Calculated properties

Calculations on CdBe3S3Se (No. 25) (uniaxial strain ε = -1.5% along [100]) with DFT-HSE06 yield a longest distance from Cd to its first shell of neighbours of 2.502 Å and a mean transverse strain of 0.330 %.